DFT results

Task: estimate the PET-OMAD-S (machine-learned potential) result for MgZn6Se5Te2 [R3m, No. 160].
Answer: cell volume (hexagonal axes, Z = 3) 1029 Å³

Q: What does DFT-LDA give for AgAuZnSiSe4 [I-4, No. 82]?
A: The cell volume V is 373.9 Å³, the number of atoms in the cell is 16 and the volume per atom is 23.37 Å³.